First-principles data

r²SCAN gives the CsLiHgF6(11-20) surface (P312) (5.5 Å slab) (remark: doubtful: the cells may differ in a second way, such as a distortion that only some of them made, so their differences needn't come from the stated change) a surface electron affinity of 7.11 eV.

HSE predicts that the Fe2ScF9(01-11) surface (P-3m1) (top layer a half-occupied layer of F, then Fe2ScF6, from the bulk band edges) has a surface electron affinity of 5.98 eV.

HSE predicts that the RbVF4·2H2O(10-1) surface (C2/c) (top layer H, then FHO, from the bulk band edges) has a surface electron affinity of 1.87 eV.

HSE predicts that the (110) surface of Sr2MnO4 (I4/mmm) (ending in half a plane of O over Sr2MnO2, from the bulk band edges) has a surface electron affinity of 4.22 eV.

mBEEF predicts that the ScAgTe2(001) surface (P-421m) (9.1 Å slab) has a surface electron affinity of 4.21 eV.

r2SCAN+U predicts that the CrMoO4F(001) surface (P4/nmm) (top layer CrO4F, then 2 Mo, from the bulk band edges) has a surface electron affinity of 4.53 eV.

r2SCAN+rVV10 gives the (110) surface of K3SmAs2S8 (C2/c) (ending in half a plane of K over As, from the bulk band edges) (remark: 4f levels left out) a surface electron affinity of 3.79 eV.

HSE gives the ordered AgAlTe1.5Se0.5(001) surface (C2) (top layer Ag, then Te, from the bulk band edges) a surface electron affinity of 3.56 eV.